Computed values

barium hydrogen sulfide (P21/m) by r2SCAN+rVV10 -> unit cell volume (Z = 2) 228.6 Å³, volume per atom 22.86 Å³